{"compound": "monoclinic Ba3SrPa2O9", "space_group": "C2, #5", "method": "r2SCAN meta-GGA", "unit cell volume [Å³]": 528.6, "number of atoms in the cell": 30}
{"compound": "orthorhombic SrCaGaSi", "space_group": "Amm2, #38", "method": "r2SCAN meta-GGA", "unit cell volume [Å³]": 218.4, "number of atoms in the cell": 8}
{"compound": "L12 PtFe3", "space_group": "Pm-3m, #221", "method": "DFT (PBE)", "unit cell volume [Å³]": 52.55, "number of formula units Z": 1}
{"compound": "monoclinic Rb3HoAc2Te6", "space_group": "C2/m, #12", "method": "r2SCAN+rVV10", "unit cell volume [Å³]": 977.8, "number of atoms in the cell": 24}
{"compound": "cubic Al4Sb3As", "space_group": "P-43m, #215", "method": "SevenNet-0 (machine-learned potential)", "unit cell volume [Å³]": 226.8, "number of formula units Z": 1}
{"compound": "cubic Cs2MgGe4", "space_group": "F-43m, #216", "method": "r2SCAN meta-GGA", "unit cell volume [Å³]": 902.2, "number of formula units Z": 4}
{"compound": "rhombohedral Mg4Rh3Cu", "space_group": "R-3m, #166", "method": "HSEsol", "unit cell volume (hexagonal axes, 24 atoms) [Å³]": 345.3, "volume per atom [Å³]": 14.39}
{"compound": "YScInN3", "space_group": "Amm2", "method": "PET-MAD-S 1.6 (machine-learned potential)", "unit cell volume (24 atoms) [Å³]": 361.7}
{"compound": "tetragonal K2CaYbP2", "space_group": "P-4m2, #115", "method": "r2SCAN+rVV10", "unit cell volume (6 atoms) [Å³]": 182.9}
{"compound": "orthorhombic TaVIn", "space_group": "Imma, #74", "method": "MACE-MPA-0 (machine-learned potential)", "unit cell volume [Å³]": 211.6, "number of atoms in the cell": 12}
{"compound": "monoclinic Zr3TiC4", "space_group": "C2/m, #12", "method": "r2SCAN meta-GGA", "unit cell volume [Å³]": 198.1, "number of formula units Z": 2, "volume per atom [Å³]": 12.38}
{"compound": "tetragonal CsCd4Bi3", "space_group": "P4/mmm, #123", "method": "MACE-MPA-0 (machine-learned potential)", "unit cell volume [Å³]": 281.6, "number of atoms in the cell": 8, "volume per atom [Å³]": 35.20}